Q: What does r2SCAN give for KAm2F8 (space group C2/m)?
A: The cell volume is 331.5 Å³ and the number of atoms in the cell is 22.

Q: What does PET-OMat-S (machine-learned potential) give for orthorhombic In2AlN2Sb (space group Imm2)?
A: The volume of the unit cell (Z = 2) is 235.0 Å³ and the volume per atom is 19.59 Å³.

Q: What does PET-OMat-S+D3(BJ) (machine-learned potential) give for Mg2Zn2S3Se (space group Amm2)?
A: The unit cell volume (16 atoms) is 346.4 Å³.

Task: estimate the optB88-vdW result for Ge2S3Se (space group P3m1).
Answer: unit-cell volume 127.4 Å³ and number of formula units Z 1